At the r²SCAN+rVV10 level, R-3c LaAlO3(10-14)/Fm-3m SrO(100), lattice match 2 shows a work of separation of 0.833 J/m2, a shortest interatomic distance across the interface of 2.34 Å and an interface dipole potential of 2.01 eV.
According to r²SCAN+rVV10, P3121 AlPO4(0001)/Fm-3m PbPo(111) has a work of separation of 1.00 J/m2, a shortest interatomic distance across the interface of 2.38 Å and an interface dipole potential of 1.94 eV.
At the r²SCAN+rVV10 level, R-3m Bi3Se4(0001)/P63/mmc Ti2GaC(0001) shows a work of separation of 1.18 J/m2, a shortest interatomic distance across the interface of 2.40 Å and a contact potential difference Φ(Bi3Se4) − Φ(Ti2GaC) of -0.16 eV.
According to r²SCAN+rVV10, P-4m2 Si3Ge(112) [diamond structure (110)] on Pm-3m CsBr(110) has a work of separation of 0.32 J/m2, a shortest interatomic distance across the interface of 2.37 Å and an interface dipole potential of 2.33 eV.
According to r²SCAN+rVV10, I4/mmm RbAgO(101) on P42/mnm SnO2(101), fit 2 has a work of separation of 0.464 J/m2, a shortest interatomic distance across the interface of 2.85 Å and an interface dipole potential of -2.65 eV.
According to r²SCAN+rVV10, P-3m1 Sb2Te(0001) on I4/mmm La2O2Te(102) (remark: this method failed a lab check: work of separation) has a work of separation of 0.42 J/m2.
At the r²SCAN+rVV10 level, I4/mmm MoSi2(101)/P3121 BaZnO2(10-10) (remark: this method failed a lab check: work of separation) shows a work of separation of 2.47 J/m2.
According to r²SCAN+rVV10, F-43m BN(110)/Pnnm In4Te3(010) has a work of separation of 0.21 J/m2, a shortest interatomic distance across the interface of 2.89 Å and an interface dipole potential of 0.11 eV.
At the r²SCAN+rVV10 level, P63/mmc Co(0001)/Fm-3m Pt(111) shows a work of separation of 4.54 J/m2, a shortest interatomic distance across the interface of 2.44 Å and a contact potential difference Φ(Co) − Φ(Pt) of -0.63 eV.
At the r²SCAN+rVV10 level, P-421m BaS3(101) on Fm-3m Cs2TeBr6(111) shows a work of separation of 0.28 J/m2, a shortest interatomic distance across the interface of 3.39 Å and an interface dipole potential of 0.42 eV.
At the r²SCAN+rVV10 level, Fm-3m TiN(100)/I4/mmm La2O2Te(103) (remark: this method failed a lab check: work of separation) shows a work of separation of 0.938 J/m2.
At the r²SCAN+rVV10 level, Fm-3m PtIn2(111)/P-3m1 SnSe2(0001) (remark: this method failed a lab check: work of separation) shows a work of separation of 0.704 J/m2.
At the r²SCAN+rVV10 level, Cmc21 BaMgF4(010)/Pm-3m BaZrO3(110) shows a work of separation of 0.951 J/m2, a shortest interatomic distance across the interface of 2.56 Å and an interface dipole potential of 0.286 eV.
According to r²SCAN+rVV10, Pnma BaBr2(100)/Pmc21 ScAlN2(010) [wurtzite (10-10)] has a work of separation of 0.843 J/m2, a shortest interatomic distance across the interface of 2.74 Å and an interface dipole potential of 0.462 eV.
At the r²SCAN+rVV10 level, P-43m Cu3TaTe4(100)/F-43m GaAs(100), lattice match 2 shows a work of separation of 0.899 J/m2, a shortest interatomic distance across the interface of 2.38 Å and an interface dipole potential of -0.789 eV.
At the r²SCAN+rVV10 level, Pbca PdSe2(001)/Fm-3m GeTe(100) shows a work of separation of 0.514 J/m2, a shortest interatomic distance across the interface of 2.95 Å and an interface dipole potential of 0.414 eV.
According to r²SCAN+rVV10, R-3m Bi2Te2Se(0001)/P21/c BaO2H2(001) has a work of separation of 0.245 J/m2, a shortest interatomic distance across the interface of 3.21 Å and an interface dipole potential of 0.291 eV.
According to r²SCAN+rVV10, Fm-3m VN(100)/Pbcn W2C(101) has a work of separation of 3.12 J/m2, a shortest interatomic distance across the interface of 1.96 Å and a contact potential difference Φ(VN) − Φ(W2C) of -0.90 eV.
According to r²SCAN+rVV10, Pna21 BeSiN2(010)/R-3m La2GeI2(0001) has a work of separation of 0.23 J/m2, a shortest interatomic distance across the interface of 3.33 Å and an interface dipole potential of 0.10 eV.
At the r²SCAN+rVV10 level, I-42m Zr3GeO8(101)/Pnna SnWO4(100) shows a work of separation of 1.25 J/m2, a shortest interatomic distance across the interface of 2.04 Å and an interface dipole potential of -0.95 eV.
According to r²SCAN+rVV10, P42/nmc HfO2(001)/Fm-3m GeTe(110), lattice match 2 has a work of separation of 0.419 J/m2, a shortest interatomic distance across the interface of 2.05 Å and an interface dipole potential of -0.163 eV.
At the r²SCAN+rVV10 level, Fd-3m Lu2Sn2O7(110)/Fm-3m PbSe(110) shows a work of separation of 0.659 J/m2, a shortest interatomic distance across the interface of 2.21 Å and an interface dipole potential of -0.0628 eV.
At the r²SCAN+rVV10 level, P63/mmc TaS2(0001)/Pnma LaYO3(110), lattice match 2 (remark: this method failed a lab check: work of separation) shows a work of separation of 0.411 J/m2.
At the r²SCAN+rVV10 level, Pnma Ni2Ge(001) on R32 Ni3Se2(01-12) shows a work of separation of 1.98 J/m2, a shortest interatomic distance across the interface of 2.23 Å and a contact potential difference Φ(Ni2Ge) − Φ(Ni3Se2) of -0.30 eV.
According to r²SCAN+rVV10, R-3c CaCO3(10-14)/Pna21 MgSiN2(010) has a work of separation of 0.959 J/m2, a shortest interatomic distance across the interface of 1.98 Å and an interface dipole potential of 0.236 eV.
According to r²SCAN+rVV10, Pm-3m ScPd3(110)/F-43m ZnS(110) (remark: this method failed a lab check: work of separation) has a work of separation of 2.06 J/m2.
According to r²SCAN+rVV10, Cmc21 HfGeTe4(010)/F-43m CdTe(110) has a work of separation of 0.156 J/m2, a shortest interatomic distance across the interface of 3.46 Å and an interface dipole potential of 0.101 eV.
At the r²SCAN+rVV10 level, R32 Ni3Se2(11-20)/P-3m1 PtSe2(0001) shows a work of separation of 1.72 J/m2, a shortest interatomic distance across the interface of 2.27 Å and a contact potential difference Φ(Ni3Se2) − Φ(PtSe2) of -0.368 eV.
According to r²SCAN+rVV10, I41md NbP(103)/Cc Cu2SiSe3(010) (remark: this method failed a lab check: work of separation) has a work of separation of 0.954 J/m2.
According to r²SCAN+rVV10, P-3m1 MgAl2C2(0001)/Fm-3m PoO2(111) has a work of separation of 1.23 J/m2 and a shortest interatomic distance across the interface of 1.88 Å.
According to r²SCAN+rVV10, Pnma Pd3B(010)/R-3m Bi3Se4(0001) has a work of separation of 1.74 J/m2, a shortest interatomic distance across the interface of 2.51 Å and a contact potential difference Φ(Pd3B) − Φ(Bi3Se4) of -0.29 eV.
At the r²SCAN+rVV10 level, Pm-3m YMg(111)/P3121 IrGe4(0001) shows a work of separation of 3.35 J/m2, a shortest interatomic distance across the interface of 2.62 Å and a contact potential difference Φ(YMg) − Φ(IrGe4) of -1.79 eV.